DFT results

crystal, space group, theory, states at the Fermi level per eV per atom of its element (Ag 4d), states at the Fermi level per eV per atom of its element (Ca 3d), states at the Fermi level per eV per atom of its element (Sb 5s), states at the Fermi level per eV per atom of its element (Sb 5p), states at the Fermi level per eV per atom of its element (S 3p)
CaAg2SbS4, I-4m2, r2SCAN, 0.26, 0.050, 0.20, 0.22, 0.42